## β-BaO₂H₂(001)/hexagonal ZnO(101̄0) interface
r²SCAN+rVV10 results
work of separation per unit area: 1.28 J/m2
shortest distance across the interface: 1.84 angstrom
interfacial dipole shift: -2.47 eV

## tetragonal InGaSb₂(100) [zincblende (110)]/orthorhombic GeS(001) interface
r²SCAN+rVV10 results
work of separation per unit area: 0.345 J/m2
shortest distance across the interface: 2.61 angstrom
interfacial dipole shift: -0.0432 eV

## orthorhombic Nb₂C(100)/tetragonal Hf₃Si₂(111) interface
r²SCAN+rVV10 results
work of separation per unit area: 3.93 J/m2
shortest distance across the interface: 2.23 angstrom
contact potential difference: -0.402 eV

## F-43m BeS(110) on R-3c AlF3(10-14)
r²SCAN+rVV10 results
work of separation per unit area: 1.08 J/m2
shortest distance across the interface: 1.57 angstrom
interfacial dipole shift: -1.89 eV

## hexagonal Ru(101̄0)/FeB-type TiB(001) interface
r²SCAN+rVV10 results
work of separation per unit area: 5.30 J/m2
shortest distance across the interface: 2.12 angstrom
contact potential difference: 1.25 eV

## Ni(001) on HfO2(111) (baddeleyite structure)
r²SCAN+rVV10 results
remark: this method failed a lab check: a work of adhesion's change between two substrates
interface separation energy: 1.59 J/m2
work of adhesion W_ad (at most 2γ_metal): 1.59 J/m2
wetting angle: 117 °

## orthorhombic P₂O₅(100)/half-Heusler NbFeSb(110) interface
r²SCAN+rVV10 results
work of separation per unit area: 0.32 J/m2
shortest distance across the interface: 2.11 angstrom
interfacial dipole shift: 0.15 eV

## tetragonal TlSe(110)/tetragonal Ga₂AsP(001) [zincblende (100)] interface
r²SCAN+rVV10 results
work of separation per unit area: 0.46 J/m2
shortest distance across the interface: 2.43 angstrom
interfacial dipole shift: -1.02 eV

## marcasite-type OsSb₂(110)/monoclinic ZrS₃(001) interface
r²SCAN+rVV10 results
work of separation per unit area: 0.321 J/m2
shortest distance across the interface: 3.25 angstrom
interfacial dipole shift: -0.561 eV

## AgMg(110) deposited on CrB-structured VB(101)
r²SCAN+rVV10 results
interface separation energy: 2.38 J/m2
work of adhesion W_ad (at most 2γ_metal): 2.18 J/m2
wetting angle: 0 °
equilibrium interfacial distance d_0: 1.92 angstrom

## Pb(111) deposited on Zr-ended orthorhombic perovskite-structured CaZrO₃(010)
r²SCAN+rVV10 results
remark: this method failed a lab check: a work of adhesion's change between two substrates
interface separation energy: 0.62 J/m2
work of adhesion W_ad (at most 2γ_metal): 0.62 J/m2
wetting angle: 71 °

## Fm-3m Rh(111) on F-43m ZnSe(111)A
r²SCAN+rVV10 results
remark: this method failed a lab check: work of separation
work of separation per unit area: 1.77 J/m2